| Compound | Symmetry | Method | Superconducting transition temperature for μ* = 0.10 [K] | Superconducting transition temperature for μ* = 0.16 [K] |
|---|---|---|---|---|
| TiPt$_{8}$ | I4/mmm | PBEsol + SOC | 0.11 | 0.00 |
| ScNiSi$_{3}$ | Cmmm | DFT (r2SCAN) | 1.6 | 0.31 |
| HfAuGa | P-6m2 | DFT (r2SCAN) | 0.12 | 0.00 |
| α-WB | I4$_{1}$/amd | PBEsol + SOC | 2.0 | 0.51 |